Calculated properties

SnSrB2S6 in #148 by r2SCAN meta-GGA => nearest neighbours (B–S) 1.81 Å, nearest neighbours (Sn–S) 2.58 Å, nearest neighbours (Sr–S) 2.99 Å
Pd3Ni4W in #139 by r2SCAN meta-GGA => nearest neighbours (Ni–Pd) 2.55 Å, nearest neighbours (W–Ni) 2.55 Å